TaNbC [P3m1] by RPBE -> cell volume V (3 atoms) 43.01 Å³, volume per atom 14.34 Å³
AgTeSe4 [P2/c] by DFT-PBEsol -> cell volume V 317.0 Å³, number of atoms in the cell 12, volume per atom 26.41 Å³
NbTi2C2N [Amm2] by DFT (r2SCAN) -> cell volume V (Z = 2) 128.9 Å³, volume per atom 10.74 Å³
Mg6ZnFeO8 [P4/mmm] by r²SCAN+U -> cell volume V 151.7 Å³, number of formula units Z 1, volume per atom 9.480 Å³
Ti3SnO [Pm-3m] by r²SCAN+rVV10 -> cell volume V 73.85 Å³, number of formula units Z 1, volume per atom 14.77 Å³
CoSnTe [P21/c] by DFT (r2SCAN) -> cell volume V (Z = 4) 246.1 Å³, volume per atom 20.51 Å³
Sr2FePdO6 [P21/c] by r²SCAN+U -> cell volume V 240.8 Å³, number of atoms in the cell 20
1T-palladium ditelluride by r²SCAN+rVV10 -> cell volume V 73.59 Å³, number of formula units Z 1
TiTa2O6 [C2/m] by r²SCAN+U -> cell volume V (Z = 4) 414.7 Å³
La2BiO2 [I4/mmm] by DFT (r2SCAN) -> cell volume V 236.1 Å³, number of atoms in the cell 10
bismuth phosphide [R3m] by PET-OMat-S (machine-learned potential) -> cell volume V (hexagonal axes) 157.6 Å³, number of formula units Z 3
Co2FeZn [P4/mmm] by MACE-MPA-0 (machine-learned potential) -> cell volume V (Z = 1) 47.75 Å³
In3GaN2As2 [Cmm2] by hybrid DFT (HSE06) -> cell volume V 318.7 Å³, number of formula units Z 2
Tl6Se2S [P-3] by HSE06+D3 -> cell volume V (9 atoms) 258.8 Å³, volume per atom 28.75 Å³
Sc2Ti2O7 [Fd-3m] by OFR2 -> cell volume V 934.7 Å³, number of atoms in the cell 88
cubic lead titanate [Pm-3m] by DFT (r2SCAN) -> cell volume V 61.13 Å³, number of atoms in the cell 5, volume per atom 12.23 Å³
Ga2PN [P3m1] by DFT-PBEsol -> cell volume V (Z = 1) 62.09 Å³
CuAu31S16 [R-3m] by B3LYP -> cell volume V (hexagonal axes) 3761 Å³, number of formula units Z 3
HgCdS2 [Pnma] by r²SCAN+rVV10 -> cell volume V (16 atoms) 384.8 Å³, volume per atom 24.05 Å³
HfPtSe4 [P21/m] by DFT (LDA) -> cell volume V (Z = 2) 267.6 Å³, volume per atom 22.30 Å³
CdI2-type iron(II) bromide by rev-vdW-DF2 -> cell volume V (Z = 1) 72.83 Å³
C13H13NOS [Pc] by r²SCAN+rVV10 -> cell volume V 542.3 Å³, number of formula units Z 2, volume per atom 9.350 Å³
lithium hafnate [Cmmm] by SevenNet-0+D3(BJ) (machine-learned potential) -> cell volume V 126.0 Å³, number of atoms in the cell 12
In4GaN2As3 [Cm] by PET-OMAD-S (machine-learned potential) -> cell volume V (Z = 2) 419.0 Å³
CdZnSe2 [P-4m2] by PET-OMAD-S+D3(BJ) (machine-learned potential) -> cell volume V 97.32 Å³, number of formula units Z 1
TiRh [P4/mmm] by PET-OMat-S (machine-learned potential) -> cell volume V (Z = 1) 30.00 Å³
RbTlO2 [R-3m] by DFT (r2SCAN) -> cell volume V (hexagonal axes, Z = 3) 202.2 Å³
Pd3AlGa2O6 [C2/m] by optB88-vdW -> cell volume V (Z = 2) 274.2 Å³
PtZn [Pmmn] by hybrid DFT (HSE06) -> cell volume V (Z = 2) 58.58 Å³
Ta3GaC2 [P63/mmc] by DFT (r2SCAN) -> cell volume V (Z = 2) 157.3 Å³
Ti2Ni4InGa [P4/mmm] by DFT (LDA) -> cell volume V 102.7 Å³, number of formula units Z 1
CaMgC [Pnma] by DFT (r2SCAN) -> cell volume V 220.4 Å³, number of atoms in the cell 12